Computed values

Within Meep, on r2SCAN, Zintl phase sodium thallide is found to have a contrast of the reticle's dense line/space pattern of 95.3 % and a mask ΔBF between two pitches of 20.4 nm.